Computed values

LaRh₂Zn₉ [I4₁/amd, #141]
functional: r2SCAN meta-GGA
ρλ product along the least favorable axis: 21.5 ×10⁻¹⁶ Ω m²

TiRuRhSn [F4̄3m, #216]
functional: r2SCAN meta-GGA
near-Fermi-level density of states (DOS, window half-width ≈ 0.2 eV): 1.126 states/eV per atom
mean Fermi velocity ⟨vF⟩: 1.935 10⁵ m/s
polarization-averaged intraband plasma energy: 2.969 eV
ρ0λ averaged over transport directions: 11.72 10⁻¹⁶ Ω m²

In2AlF9 [P321], electrons
functional: r2SCAN+SOC
thermoelectric power at 300 K and a carrier density of 1e+18 cm⁻³: -411 μV K⁻¹
thermoelectric power at 300 K and a carrier density of 1e+19 cm⁻³: -219 μV K⁻¹
thermoelectric power at 300 K and a carrier density of 1e+20 cm⁻³: -72 μV K⁻¹

CoPt₂Pd [P4/mmm, #123]
functional: r2SCAN-L
near-Fermi-level density of states (DOS, window half-width ≈ 0.2 eV): 0.963 states/eV per atom
mean Fermi velocity ⟨vF⟩: 4.225 10⁵ m/s
spin polarization near the Fermi level: -42.76 %
highest spin magnetic moment among all atomic sites: 2.066 μB

sudovikovite (PtSe₂), Pt 4f core level, reference: platinum, in space group 225
functional: r2SCAN meta-GGA
core-electron binding energy (CEBE) measured from the Fermi level: 72.94 eV
core-level shift (CLS): 1.87 eV
core-level shift excluding final-state screening: 1.27 eV
relaxation contribution to the binding energy shift: 0.60 eV

Ba₂AgInO₄ [P4/mbm, #127], temperature: 300
functional: Boltzmann equation in r2SCAN
mean phonon Γ/ω at 300 K (r2SCAN BTE): 11.56 %

AuInSe2 [P-421m]
functional: r2SCAN+rVV10
average Bader charge of Au: -0.07 e
average Bader charge of In: 1.13 e
average Bader charge of Se: -0.53 e

SnV₂O₆ [C2/m, #12]
functional: r2SCAN+U
rigidity modulus: 109 GPa
modulus of elasticity: 281 GPa